1. AlGaP$_2$ [P$\bar{4}$m2, tetragonal]: DFT (r2SCAN) cell volume V (4 atoms) 81.56 Å³
2. Ag$_2$NbS$_8$P$_2$ [Pnma, orthorhombic]: SCAN cell volume V (Z = 8) 2225 Å³, volume per atom 21.39 Å³
3. NaTe [Pbcn, orthorhombic]: hybrid DFT (HSE06) cell volume V (48 atoms) 1457 Å³
4. Os$_2$USi$_2$ [I4/mmm, tetragonal]: DFT (r2SCAN) cell volume V (10 atoms) 166.7 Å³